DFT results

Crystal & Symmetry & Method & Result \\
\hline
ordered AlP$_{0.625}$As$_{0.375}$ & Pm & PBEsol & unit cell volume (16 atoms) 342.4 Å³ \\
Mg$_{10}$CdCa & P6/mmm & PET-OMAD-S (machine-learned potential) & unit cell volume 305.1 Å³; number of formula units Z 1; volume per atom 25.42 Å³ \\
TiB$_{4}$O$_{2}$N$_{4}$ & P$\bar{1}$ & r2SCAN & unit cell volume (Z = 6) 684.4 Å³ \\
La2Ni2GeP & P-6m2 & r2SCAN & unit cell volume (6 atoms) 121.1 Å³ \\
Zn$_{7}$Sr$_{2}$Si & P$\bar{4}$m2 & r2SCAN & cell volume V 196.6 Å³; number of atoms in the cell 10 \\
Ga$_{5}$As$_{4}$Sb & Imm2 & HISS & unit cell volume 470.6 Å³; number of formula units Z 2; volume per atom 23.53 Å³ \\
Ni$_{2}$IrSi$_{6}$ & Immm & optB86b-vdW & conventional cell volume (18 atoms) 251.8 Å³ \\
Ga$_{2}$BPAs$_{2}$ & Imm2 & PBEsol & unit-cell volume (Z = 2) 220.9 Å³ \\
RuTiGe & Ima2 & r2SCAN & volume of the unit cell (36 atoms) 533.5 Å³; volume per atom 14.82 Å³ \\
AcBe2Si2 & I4/mmm & r2SCAN & volume of the unit cell (Z = 2) 172.1 Å³ \\
TlRb$_{5}$O$_{4}$ & Cmc2$_{1}$ & r2SCAN & unit-cell volume (Z = 4) 987.2 Å³ \\
PaPtBe & P63/mmc & r2SCAN & cell volume (6 atoms) 105.8 Å³ \\
AlSbO$_{3}$ & Pm$\bar{3}$m & r2SCAN & volume of the conventional unit cell 51.68 Å³; number of atoms in the cell 5 \\
Al$_{2}$MgTe$_{4}$ & Pmm2 & r²SCAN+rVV10 & unit-cell volume 226.2 Å³; number of atoms in the cell 7 \\
Ba$_{3}$GeS$_{5}$ & Pnma & revPBE & conventional cell volume 1062 Å³; number of formula units Z 4; volume per atom 29.51 Å³ \\
NbSi31 & Cm & r2SCAN & volume of the conventional unit cell (64 atoms) 1309 Å³; volume per atom 20.45 Å³ \\
GaMg$_{2}$AgSe$_{4}$ & I$\bar{4}$2m & r²SCAN+rVV10 & volume of the unit cell (Z = 2) 404.0 Å³ \\
Fe2Co2PtNi & P4/mmm & PBE & unit-cell volume (Z = 1) 73.12 Å³ \\
AuK$_{3}$Se$_{2}$ & R$\bar{3}$c & MS-B86bl & volume of the unit cell (hexagonal axes) 1355 Å³; number of atoms in the cell 36 \\
ordered Hf$_{0.5}$Zr$_{0.5}$O$_{2}$ & Pc & PBEsol & unit cell volume 133.4 Å³; number of atoms in the cell 12; volume per atom 11.12 Å³ \\
Ta$_{3}$Cr$_{2}$HfN$_{6}$ & Pmm2 & PBE & conventional cell volume (Z = 1) 125.6 Å³ \\
Sc$_{2}$CF$_{2}$ & R$\bar{3}$m & r²SCAN+rVV10 & unit cell volume (hexagonal axes, 15 atoms) 212.4 Å³; volume per atom 14.16 Å³ \\
Sr$_{8}$K$_{2}$Te$_{9}$ & P4/nmm & vdW-DF-cx & unit cell volume 1399 Å³; number of atoms in the cell 38 \\
AlZnPdLu & F$\bar{4}$3m & PW91 & unit cell volume 278.0 Å³; number of atoms in the cell 16 \\
ErSm$_{2}$Rb$_{3}$S$_{6}$ & C2/m & r²SCAN+rVV10 & unit cell volume (Z = 2) 661.4 Å³; volume per atom 27.56 Å³ \\
ordered In$_{0.5}$Al$_{0.5}$P & P$\bar{4}$m2 & revTPSS & volume of the conventional unit cell 184.6 Å³; number of atoms in the cell 8; volume per atom 23.07 Å³ \\
L12 NiAu$_{3}$ & - & PET-OMAD-S (machine-learned potential) & cell volume V 61.32 Å³; number of atoms in the cell 4 \\
Cu$_{5}$NiRu$_{2}$ & C2/m & PET-OMat-S (machine-learned potential) & volume of the unit cell 198.8 Å³; number of atoms in the cell 16 \\
Sc3NbB6 & Amm2 & r2SCAN & unit cell volume (20 atoms) 218.2 Å³ \\
Ga$_{2}$AuAg$_{7}$Sb & Cm & PBEsol & cell volume 379.3 Å³; number of atoms in the cell 22; volume per atom 17.24 Å³ \\
Ba$_{2}$Sb & Fm$\bar{3}$m & PBEsol & unit cell volume 534.7 Å³; number of formula units Z 4 \\
GaAlNi$_{12}$Ta$_{2}$ & I4/mmm & PBEsol & unit-cell volume 364.8 Å³; number of formula units Z 2 \\